Calculated properties

Sr3CaGa2 (space group Immm) / r²SCAN / K_0: 23 GPa
olivine-type CaMnGeO4 / r2SCAN+U / effective hole mass parallel to b: 7.1 m_e / m_h* (∥ a): 22 m_e / hole effective mass along c: 25 m_e
LaBiScAlO6 (space group R3) / GGA-PBEsol / directional harmonic mean hole mass ⟨1/m_h*⟩⁻¹: 2.129 m_e / isotropic shear modulus μ (Hill approximation): 81.73 GPa / Young's modulus E in the Hill approximation: 209.2 GPa / second-order elastic constant C11: 290.8 GPa / second-order elastic constant C12: 121.0 GPa
LiLa2HO3 (space group Immm), (001) surface, ending in O over La, from the bulk band edges / r²SCAN / surface ionization energy: 4.31 eV